Simulation summary

At the r²SCAN+SOC level, V4CN (P-3m1) shows an E_form of -0.82 eV per atom.
According to DFT-r2SCAN, Ti6MnIn2 intermetallic (P-62m) has an E_form of -0.15 eV per atom.
At the DFT-r2SCAN level, ordered In0.75Ga0.25Se (P3m1) shows an E_form of -0.66 eV per atom.
At the DFT-HSE06 level, Mg3Zn3S2Te2Se2 (Cm) shows an E_form of -1.02 eV per atom.
At the DFT-PBEsol level, barium zirconium tin oxide (Ba2ZrSnO6) (Fm-3m) shows an E_form of -2.91 eV per atom.
According to SevenNet-0 (machine-learned potential), Pt2AgCu4 intermetallic (R3m) has an E_form of -0.03 eV per atom.
According to rev-vdW-DF2, In2Ga4Te3S3 (Cm) has an E_form of -0.45 eV per atom.
At the r²SCAN+rVV10 level, sodium americium chloride (Na3AmCl6) (R3) shows an E_form of -2.22 eV per atom.
According to DFT-r2SCAN, barium tin oxide (BaSn2O3) (Imma) has an E_form of -1.96 eV per atom.
According to DFT-HSE06, UPt2In intermetallic (I4/mmm) (remark: doubtful: it includes the strain energy of another functional's geometry) has an E_form of -0.92 eV per atom.
According to DFT-r2SCAN, titanium silicide (Ti2Si) (Pnma) has an E_form of -0.66 eV per atom.
At the r²SCAN+rVV10 level, potassium bismuth chromium selenide (K3Bi2CrSe6) (C2/m) shows an E_form of -0.96 eV per atom.
At the DFT-r2SCAN level, PdIn2GeS4 (P1) shows an E_form of -0.57 eV per atom.
At the DFT-r2SCAN level, Cr2AlB2 MAB phase shows an E_form of -0.39 eV per atom.
According to DFT-r2SCAN, SrLa2Ag2 intermetallic (Cmcm) has an E_form of -0.18 eV per atom.
According to DFT-r2SCAN, NaTl2GaF6 (P-3m1) has an E_form of -2.55 eV per atom.
At the DFT-r2SCAN level, Y5Pd2Ag intermetallic (I4/mcm) shows an E_form of -0.53 eV per atom.
At the r²SCAN+rVV10 level, BiOS (I4/mmm) shows an E_form of -0.92 eV per atom.
According to DFT-PBEsol, MgBeGe2P4 (I-4) has an E_form of -0.24 eV per atom.
At the DFT-r2SCAN level, zirconium ruthenium phosphide (ZrRu6P4) (P-6m2) shows an E_form of -0.78 eV per atom.
At the SevenNet-l3i5 (machine-learned potential) level, barium hafnium ruthenium oxide (Ba4Hf3RuO12) (P4/mmm) shows an E_form of -2.96 eV per atom.
At the DFT-r2SCAN level, Ca6Zn2O (P21/c) shows an E_form of -0.77 eV per atom.
According to r²SCAN+U, cesium sodium molybdenum fluoride (Cs2NaMoF6) (Fm-3m) has an E_form of -3.03 eV per atom.
At the r²SCAN+U level, lithium nickel manganese oxide (Li3Ni10Mn2O16) (P222_1) shows an E_form of -1.49 eV per atom.